At the r²SCAN level, Li₂NbO₃ (space group Immm) shows a magnetic moment of 0.00 μB per formula unit.
According to r²SCAN, Sr₄Hf₂Ta₉Fe₁₀Sb₁₁S₄ (space group I4̄m2) has a magnetic moment of 0.00 μB per formula unit.
According to r²SCAN, CaAs2O6 (space group P-31m) has a magnetic moment of 0.00 μB per formula unit.
At the r2SCAN+SOC level, Sc₃CoRh₂Pt₆ (space group C2/m) (remark: another spin order may be lower) shows a magnetic moment of 2.51 μB per formula unit.
At the HSE06 level, sulvanite-type Cu₃TaSe₄ (space group P4̄3m) shows a magnetic moment of 0.00 μB per formula unit.
According to PBEsol, CaMg2NiSe4 (space group Fmmm) (remark: doubtful: it relaxed to a cell whose proportions differ from the given one's by over 8%) has a magnetic moment of 0.00 μB per formula unit.
According to r2SCAN+rVV10, NaAg₂SnCl₈ (space group P2/m) has a magnetic moment of 0.00 μB per formula unit.
At the r²SCAN level, Li2SrNi2Si2 (space group R-3m) shows a magnetic moment of 0.00 μB per formula unit.
At the r2SCAN+U level, Sr₂MnFeO₆ (space group Fm3̄m) shows a magnetic moment of 7.45 μB per formula unit.
According to r²SCAN, PrZn₃WN₅ (space group P6₃mc) (remark: 4f moments left out) has a magnetic moment of 0.00 μB per formula unit.
At the PBE level, MgCuO₂ (space group P3m1) (remark: another spin order may be lower) shows a magnetic moment of 0.67 μB per formula unit.
According to r²SCAN, Y₁₂Pd₆Al (space group Im3̄) has a magnetic moment of 0.00 μB per formula unit.
According to r²SCAN, TiNb5C3 (space group P31m) has a magnetic moment of 0.00 μB per formula unit.
According to r²SCAN, NiIrCu (space group Cmcm) has a magnetic moment of 0.00 μB per formula unit.
According to r2SCAN+U, Li₂Fe₂Si₃O₁₀ (space group P1) has a magnetic moment of 0.00 μB per formula unit.
According to PBE, MnCo3 (space group P-6m2) has a magnetic moment of 3.69 μB per formula unit.
According to r2SCAN+rVV10, Cs3LiPu2S6 (space group C2/m) has a magnetic moment of 8.00 μB per formula unit.
According to r²SCAN, Ac₂Se₃ (space group Pnma) has a magnetic moment of 0.00 μB per formula unit.
According to r2SCAN+rVV10, CsCOF3 (space group P21/c) has a magnetic moment of 0.00 μB per formula unit.
At the PBE level, Fe₄O₅ (space group Cmcm) (remark: other calculations of this phase find no net moment) shows a magnetic moment of 14.00 μB per formula unit.
At the r2SCAN+rVV10 level, Na3RhSn4 (space group P4/mmm) shows a magnetic moment of 0.00 μB per formula unit.
At the r2SCAN+rVV10 level, CoIBr (space group I2₁2₁2₁) shows a magnetic moment of 0.00 μB per formula unit.
According to PBEsol, NdPt5 (space group P6/mmm) (remark: other calculations of this phase find no net moment) has a magnetic moment of 3.12 μB per formula unit.
At the HSEsol level, Au₂₀Te₃S₇ (space group P1) shows a magnetic moment of 0.00 μB per formula unit.
At the PBEsol level, Ta₂Cr₃NbC₆ (space group Pmmm) (remark: another spin order may be lower) shows a magnetic moment of 6.19 μB per formula unit.
At the HSE06+D3 level, LuGeSe₃ (space group P3̄1c) shows a magnetic moment of 0.00 μB per formula unit.
According to LDA, HgRhF₆ (space group R3̄) (remark: doubtful: the smearing may have much effect on the result; other calculations of this phase find no net moment) has a magnetic moment of 0.86 μB per formula unit.
At the PBE level, Mn₂VPO₇ (space group Cm) shows a magnetic moment of 10.00 μB per formula unit.
According to HSE06, Ta₂FeCu (space group P4/mmm) (remark: another spin order may be lower) has a magnetic moment of 1.35 μB per formula unit.
According to LDA+U, VF₃ (space group Pm3̄m) has a magnetic moment of 2.0 μB per formula unit.
At the r2SCAN+rVV10 level, NbSbS₂ (space group P6₃/mmc) shows a magnetic moment of 0.00 μB per formula unit.
According to r²SCAN, W₃Ir₃C₂ (space group P6̄m2) has a magnetic moment of 0.00 μB per formula unit.